First-principles data

According to BKS (force field), orthorhombic tridymite (silicon(IV) oxide) (C222<sub>1</sub>) has a cell volume of 355.3 Å³, a number of formula units Z of 8 and a volume per atom of 14.81 Å³.
At the DFT-PBEsol level, Nb<sub>3</sub>C<sub>2</sub> (P6<sub>3</sub>/mmc) shows a volume of the unit cell of 131.0 Å³ and a number of formula units Z of 2.
According to DFT (r2SCAN), NaCuFe<sub>2</sub>Te<sub>3</sub>S (Cm) has a volume of the unit cell of 445.0 Å³ and a number of formula units Z of 2.
At the r2SCAN+rVV10 level, HgGeSe (P2<sub>1</sub>/m) shows a cell volume V (Z = 2) of 145.9 Å³.